Within DFT-r2SCAN, Ca$_8$N$_4$S (F-43m, no. 216) is found to have a position of the strongest Raman peak of 336 cm⁻¹, an integrated intensity of the strongest Raman line as a percentage of the total of 34, a Raman scattering efficiency S of the strongest mode of 6700 ×10⁻⁹ per cm per sr, a Raman efficiency (total) of 20000 ×10⁻⁹ per cm per sr and an average electronic contribution to the dielectric constant of 7.59.
Within DFT-r2SCAN, NbO$_2$F (Ima2, no. 46) is found to have a position of the strongest Raman peak of 202 cm⁻¹, an integrated intensity of the strongest Raman line as a percentage of the total of 29, a Raman scattering efficiency S of the strongest mode of 2200 ×10⁻⁹ per cm per sr, a Raman efficiency (total) of 7800 ×10⁻⁹ per cm per sr and an average electronic contribution to the dielectric constant of 4.23.
red lead (Pb$_3$O$_4$) was studied in DFT-r2SCAN, where its position of the strongest Raman peak equals 121 cm⁻¹, its integrated intensity of the strongest Raman line as a percentage of the total equals 35, its Raman scattering efficiency S of the strongest mode equals 810 ×10⁻⁹ per cm per sr, its Raman efficiency (total) equals 2300 ×10⁻⁹ per cm per sr and its average electronic contribution to the dielectric constant equals 5.26.
Within r2SCAN+rVV10 and r2SCAN, ScSbTe$_3$ (Pnma, no. 62) is found to have a position of the strongest Raman peak of 141 cm⁻¹, an integrated intensity of the strongest Raman line as a percentage of the total of 34, a Raman scattering efficiency S of the strongest mode of 46000 ×10⁻⁹ per cm per sr, a Raman efficiency (total) of 140000 ×10⁻⁹ per cm per sr and an average electronic contribution to the dielectric constant of 12.83.
copper beryllium gallium selenide (CuBeGaSe$_3$) (Cm, no. 8) was studied in DFT-r2SCAN, where its position of the strongest Raman peak equals 202 cm⁻¹, its integrated intensity of the strongest Raman line as a percentage of the total equals 35, its Raman scattering efficiency S of the strongest mode equals 3300 ×10⁻⁹ per cm per sr, its Raman efficiency (total) equals 9200 ×10⁻⁹ per cm per sr and its average electronic contribution to the dielectric constant equals 7.68.
AgAsS2 (R-3) was studied in DFT-r2SCAN, where its position of the strongest Raman peak equals 374 cm⁻¹, its integrated intensity of the strongest Raman line as a percentage of the total equals 29, its Raman scattering efficiency S of the strongest mode equals 7100 ×10⁻⁹ per cm per sr, its Raman efficiency (total) equals 24000 ×10⁻⁹ per cm per sr and its average electronic contribution to the dielectric constant equals 7.74.
NbS$_2$Br$_2$ (C2/m, no. 12) was studied in r2SCAN+rVV10 and r2SCAN, where its position of the strongest Raman peak equals 595 cm⁻¹, its integrated intensity of the strongest Raman line as a percentage of the total equals 37, its Raman scattering efficiency S of the strongest mode equals 1000 ×10⁻⁹ per cm per sr, its Raman efficiency (total) equals 2800 ×10⁻⁹ per cm per sr and its average electronic contribution to the dielectric constant equals 5.45.
Within DFT-r2SCAN, Zn3WN4 (Pmn21) is found to have a position of the strongest Raman peak of 889 cm⁻¹, an integrated intensity of the strongest Raman line as a percentage of the total of 72, a Raman scattering efficiency S of the strongest mode of 1400 ×10⁻⁹ per cm per sr, a Raman efficiency (total) of 1900 ×10⁻⁹ per cm per sr and an average electronic contribution to the dielectric constant of 6.33.